{"formula": "Ti5Si2.25Ga0.75", "sg": "P6_3/mcm, #193", "case": "substitutionally disordered alloy", "xc": "r2SCAN meta-GGA", "V/N [A^3/atom]": 16}
{"formula": "Cs2HgIBr3", "sg": "Immm", "xc": "DFT-LDA", "V/N [A^3/atom]": 40}
{"formula": "Rb3CeF6", "sg": "P2_1/c, #14", "xc": "r²SCAN+U", "V/N [A^3/atom]": 22}
{"formula": "W2As3", "sg": "C2/m, #12", "xc": "GGA-PBEsol", "V/N [A^3/atom]": 17}
{"formula": "ScPt2Cd", "sg": "Fm-3m, #225", "xc": "revTPSS", "V/N [A^3/atom]": 17}
{"formula": "CdRh2In", "sg": "Fm-3m, #225", "xc": "r2SCAN meta-GGA", "V/N [A^3/atom]": 16}
{"formula": "NiIn2", "sg": "Fm-3m", "xc": "r2SCAN meta-GGA", "V/N [A^3/atom]": 20}
{"formula": "Ba3Mg2Cu2As4", "sg": "P-3m1, #164", "xc": "PBE0", "V/N [A^3/atom]": 26}
{"formula": "ordered BeSiP1.5As0.5", "sg": "C2, #5", "xc": "r2SCAN meta-GGA", "V/N [A^3/atom]": 17}
{"formula": "Tl2GeTeO6", "sg": "R3, #146", "xc": "r²SCAN+rVV10", "V/N [A^3/atom]": 16}
{"formula": "W2Co5Rh", "sg": "Amm2, #38", "xc": "r2SCAN meta-GGA", "V/N [A^3/atom]": 12}
{"formula": "ScAu2Sn", "sg": "I4/mmm", "xc": "PET-OMAD-S (machine-learned potential)", "remark": "doubtful", "V/N [A^3/atom]": 19}
{"formula": "Ag2BiAsO6", "sg": "C2, #5", "case": "+1.2% uniaxial strain parallel to [100]", "xc": "DFT-LDA", "V/N [A^3/atom]": 13}
{"formula": "Sn3As", "sg": "Pmm2, #25", "xc": "r²SCAN+rVV10", "V/N [A^3/atom]": 26}
{"formula": "NbW3C4", "sg": "P63/mmc", "xc": "r2SCAN meta-GGA", "V/N [A^3/atom]": 11}
{"formula": "Hf3PbC2", "sg": "P6_3/mmc, #194", "xc": "r2SCAN meta-GGA", "V/N [A^3/atom]": 16}